First-principles data

Formula  Symmetry  System  Functional  Walk-off of the best phase-matched direction at 1550 nm [degrees]  Birefringence at 1550 nm  Shortest phase-matched harmonic [nm]
SrGeCl₄  Pmn2₁, No. 31  wavelength: 1550  crystal optics for second-harmonic generation (r²SCAN+rVV10's bands, shifted to HSE06's gap)  3.5  0.159  328